Simulation summary

When CNb2Si [R-3m] is calculated with PET-MAD-S 1.6 (machine-learned potential), the unit-cell volume (hexagonal axes, Z = 3) is 168.7 Å³ and the volume per atom is 14.06 Å³.
When Ca3Fe2O12Si3 [Ia-3d] is calculated with vdW-DF-cx, the unit-cell volume (Z = 8) is 1757 Å³.
When Au2CdZr [Fm-3m] is calculated with r2SCAN meta-GGA, the unit-cell volume is 304.5 Å³, the number of formula units Z is 4 and the volume per atom is 19.03 Å³.
We ran r2SCAN meta-GGA on AsScTi [I4/mmm] and found that its unit-cell volume is 214.7 Å³ and its number of formula units Z is 4.
When Co4CuFePd3Pt3 [Pm] is calculated with HSE06 hybrid DFT (remark: doubtful: the cell isn't fully relaxed), the unit-cell volume is 168.5 Å³ and the number of atoms in the cell is 12.
When skutterudite iridium triarsenide is calculated with r²SCAN+rVV10, the unit-cell volume (32 atoms) is 612.2 Å³.
When MnTiO3 [R3c] is calculated with r²SCAN+U, the unit-cell volume (hexagonal axes) is 323.1 Å³, the number of atoms in the cell is 30 and the volume per atom is 10.77 Å³.
When B2MgS4 [I4/m] is calculated with SevenNet-l3i5 (machine-learned potential), the unit-cell volume (Z = 2) is 242.4 Å³ and the volume per atom is 17.31 Å³.
We ran SevenNet-0 (machine-learned potential) on Ba3CuN2O [P4/mmm] and found that its unit-cell volume is 156.1 Å³ and its number of atoms in the cell is 7.
When HfK2S3 [P63/mcm] is calculated with r2SCAN meta-GGA, the unit-cell volume is 598.8 Å³ and the number of formula units Z is 4.
We ran r2SCAN meta-GGA on AgAuSb2Te2 [Cm] and found that its unit-cell volume (12 atoms) is 344.8 Å³.
We ran MACE-MPA-0 (machine-learned potential) on NiPtRuTi [F-43m] and found that its unit-cell volume (16 atoms) is 223.7 Å³.